Sb2TeSe2 in R3m by r²SCAN+SOC (remark: The undoped crystal's own electrons and holes change the coefficient by 10 μV/K or more up to 10¹⁹ per cm³ at 600 K and up to 10²⁰ at 900 K, and the second set's often at heavier doping and lower temperature too. Those values hang on the gap, and on giving electrons and holes the same relaxation time. r2SCAN usually makes a gap too narrow. HSE06 gives these bands a gap of 0.32 eV) → intrinsic c-axis thermopower at 300 K 138 μV K⁻¹, intrinsic c-axis thermopower at 600 K 221 μV K⁻¹, intrinsic c-axis thermopower at 900 K 219 μV K⁻¹
orthorhombic Cu2GeSe3 by r²SCAN+SOC (remark: The undoped crystal's own electrons and holes change the coefficient by 10 μV/K or more up to 10²¹ per cm³ at 300 K, up to 10²¹ at 600 K and up to 10²¹ at 900 K, and the second set's often at heavier doping and lower temperature too. Those values, of which some even have their sign reversed, hang on the overlap, and on giving electrons and holes the same relaxation time. r2SCAN can close a real gap) → thermopower S (undoped, a direction, 300 K) 1 μV K⁻¹, thermopower S (undoped, a direction, 600 K) -18 μV K⁻¹, thermopower S (undoped, a direction, 900 K) -32 μV K⁻¹, Sb (undoped, 300 K) -29 μV K⁻¹, Sb (undoped, 600 K) -39 μV K⁻¹, Sb (undoped, 900 K) -23 μV K⁻¹